With r²SCAN, we obtain for Ba5NiO2 (space group P-1) (remark: the magnetic order is undecided) a total spin moment of 0.00 μB/formula unit.

Calculations on K3Pt2RbTe4 (space group Pmm2) with r2SCAN+rVV10 yield a magnetic moment of 0.00 μB/formula unit.

With r²SCAN, we obtain for Ag3CrO6V2 (space group C2/m) a magnetic moment of 0.00 μB per formula unit.

With r²SCAN, we obtain for AlFePtRu (space group F-43m) a magnetic moment of 4.54 μB per formula unit.

With r²SCAN, we obtain for CoGe6Sc2 (space group Amm2) a net magnetic moment of 0.00 μB/formula unit.

With r²SCAN, we obtain for GeO8Ru3 (space group Immm) a magnetic moment per formula unit of 2.06 μB.

With r2SCAN+rVV10, we obtain for CdMg2Te4Zn (space group I-42m) a magnetic moment of 0.00 μB/formula unit.

Calculations on CIrY (space group P4/mmm) with r2SCAN+rVV10 yield a magnetic moment per formula unit of 0.00 μB.

With GGA-PBEsol, we obtain for CaPb2F6 (space group Immm) a magnetic moment of 0.00 μB per formula unit.

With LDA, we obtain for YbFe2O4 (space group R-3m) a total spin moment of 0.19 μB/formula unit.

With r²SCAN, we obtain for Gd3InN (space group Pm-3m) a total spin moment of 21.92 μB per formula unit.

With r²SCAN, we obtain for beta-O7V2Zn2 (space group C2/m) a magnetic moment of 0.00 μB per formula unit.

With r2SCAN+rVV10, we obtain for C15 Be2Cu a magnetic moment per formula unit of 0.00 μB.

Calculations on Br4KNbSe (space group C2) with r2SCAN+rVV10 yield a net magnetic moment of 0.00 μB/formula unit.

Calculations on MoNi3 (space group R-3m) with r²SCAN (remark: another spin order may be lower) yield a total magnetic moment per formula unit of 1.72 μB.

Calculations on Cr6MgSn (space group Cmcm) with r²SCAN yield a net moment of 0.00 μB/formula unit.

Calculations on AlCoNiRu (space group I-4m2) with GGA-PBEsol (remark: another spin order may be lower) yield a total magnetic moment of 2.37 μB per formula unit.

With vdW-DF3-opt2, we obtain for Ga2Se5 (space group C2/m) a net moment per formula unit of 0.00 μB.

Calculations on CaSnS2 (space group I41/amd) with r2SCAN+rVV10 yield a total spin moment of 0.00 μB per formula unit.

Calculations on O1-NiO2 (space group P-3m1) with r2SCAN+U yield a total spin moment per formula unit of 0.00 μB.

With HSE, we obtain for Co3InSc2 (space group P63/mmc) (remark: doubtful: it relaxed to a cell whose proportions differ from the given one's by over 8%) a total spin moment per formula unit of 4.0 μB.

With r2SCAN+U, we obtain for AlCrO6Sb (space group P42nm) a total spin moment of 0.00 μB per formula unit.

Calculations on Co8TiY3 (space group R3m) with r²SCAN (remark: doubtful; another spin order may be lower) yield a magnetic moment of 7.52 μB/formula unit.

Calculations on AcCd3N3 (space group P63/mmc) with HSE yield a total spin moment per formula unit of 0.00 μB.